DFT results

HSE06 fit to orders run on CaZn₃Fe₈O₁₆ (calcium zinc iron oxide) (C2), transition: Curie finished: MFA Curie temperature from a fit to magnetic orderings calculated with HSE06 = 506 K, Weiss temperature θ from exchange constants fitted to HSE06 spin-configuration energies = -255 K, width of the magnon spectrum from mapping HSE06 energies of magnetic orders onto a spin model = 120 meV, spin stiffness D (HSE06, fit to magnetic orderings) = 58 meV Å²